Compound  Symmetry  Case  Method  Remark  Result
m-ZrO2  -  germanium incorporated on the zirconium sublattice complexed with a fluorine interstitial defect  HSE06  Ge_Zr–F_i can rearrange into a lower defect  metastable E(+/0) - E_VBM 0.24 eV; metastable E_CBM - E(+/0) 4.97 eV; metastable E(−/2−) - E_VBM 4.22 eV; metastable E_CBM - E(−/2−) 0.99 eV; metastable E(2−/3−) - E_VBM 3.47 eV; metastable E_CBM - E(2−/3−) 1.73 eV
zinc-blende Si0.5Ge0.5  -  germanium vacancy complexed with a fluorine interstitial defect, ordered alloy  r2SCAN  v_Ge–F_i(0) can rearrange into a lower defect; v_Ge–F_i can rearrange into a lower defect  metastable E(0/−) - E_VBM -0.04 eV
zinc-blende ZnSe  F-43m  vacancy of Zn next to a vacancy of Zn  r2SCAN  v_Zn–v_Zn can rearrange into a lower defect  metastable E(−/2−) - E_VBM 0.50 eV
hexagonal La2O3  -  germanium incorporated on the lanthanum sublattice complexed with silicon incorporated on the lanthanum sublattice  HSE06  -  metastable E(−/2−) - E_VBM 4.13 eV; metastable E_CBM - E(−/2−) 1.18 eV
wurtzite ZnO  P63mc  N on O's site  HSE06  -  metastable E(2+/+) - E_VBM 0.33 eV; metastable E_CBM - E(2+/+) 2.20 eV; metastable E(+/0) - E_VBM 0.35 eV; metastable E_CBM - E(+/0) 2.18 eV
monoclinic HfO2  P21/c  fluorine incorporated on the oxygen sublattice complexed with a hafnium vacancy  r2SCAN  the host may rearrange around F_O–v_Hf(-1)  metastable E(−/2−) - E_VBM 0.98 eV
rutile SnO2  P42/mnm  indium incorporated on the tin sublattice complexed with nitrogen incorporated on the oxygen sublattice  r2SCAN  -  metastable E(3+/2+) - E_VBM 0.74 eV; metastable E(2+/+) - E_VBM 0.40 eV; metastable E(+/0) - E_VBM 0.35 eV; metastable E(0/−) - E_VBM 0.47 eV
α-Al2O3  -  gallium incorporated on the aluminum sublattice complexed with zirconium incorporated on the aluminum sublattice  r2SCAN  -  metastable E(+/0) - E_VBM 5.40 eV; metastable E(0/−) - E_VBM 5.14 eV
HfZrO4  Pc  Si on Hf's site next to Ta on Hf's site, an ordered alloy  HSE06  some electrons of Si_Hf–Ta_Hf(-4) may be the host's own; Si_Hf–Ta_Hf(-4) may not be converged  metastable E(3−/4−) - E_VBM 5.32 eV; metastable E_CBM - E(3−/4−) 0.27 eV
bixbyite In2O3  Ia-3  Ge on In's site next to N on O's site  r2SCAN  -  metastable E(4+/3+) - E_VBM -0.46 eV; metastable E(3+/2+) - E_VBM 0.75 eV; metastable E(2+/+) - E_VBM 0.59 eV; metastable E(+/0) - E_VBM 0.91 eV
hexagonal GeO2  -  germanium vacancy complexed with a hydrogen interstitial defect  HSE06  v_Ge–H_i(-3) may not be converged; v_Ge–H_i can rearrange into a lower defect  metastable E(2−/3−) - E_VBM 4.00 eV; metastable E_CBM - E(2−/3−) 1.47 eV
beta-Si3N4  -  carbon incorporated on the silicon sublattice complexed with carbon incorporated on the silicon sublattice  HSE06  -  metastable E(0/−) - E_VBM 3.33 eV; metastable E_CBM - E(0/−) 2.44 eV; metastable E(−/2−) - E_VBM 3.06 eV; metastable E_CBM - E(−/2−) 2.71 eV; metastable E(2−/3−) - E_VBM 5.40 eV; metastable E_CBM - E(2−/3−) 0.38 eV